DFT results

[HSE06] triclinic C15H15N3O5S [P-1]: calculated band gap Eg = 4.7 eV
[r2SCAN with HSE06 band edges] rhombohedral ordered ZnSe0.5S0.5 [R3m], Li atom occupying a Zn lattice site, 3a (0, 0, 0.49), allowed μi giving the lowest defect ΔHf: energy of defect formation with the Fermi level at the gap centre = -0.22 eV
[AM05] tetragonal RbCl2 [I4/mmm]: effective mass of electrons = 1.43 m_e
[r2SCAN] tetragonal Y2Pt2In [P4/mbm], under biaxial strain of -1.5% in the (001) plane: mean in-plane normal stress in the tension-positive convention = -2.097 GPa
[r2SCAN] monoclinic RbScCr2O8 [C2/m]: b-axis hole effective mass = 1.7 m_e, m* of holes at 27° from the a-axis = 5.9 m_e, mh* (27° from c*) = 19 m_e
[r2SCAN+rVV10] monoclinic CaAtBr [C2/m]: effective mass of electrons = 0.94 m_e
[r2SCAN + SOC] triclinic copper(II) tungstate [P-1]: orbital moment per Cu atom for M ∥ [−0.53 0.18 1] = 0.029 Bohr magnetons, orbital moment per Cu atom for M ∥ [−0.82 1 −0.48] = 0.033 Bohr magnetons
[r2SCAN] BeZnGe2As4 [I-4], (103) surface (remark: may be polar): surface energy σ = 0.9 J m-2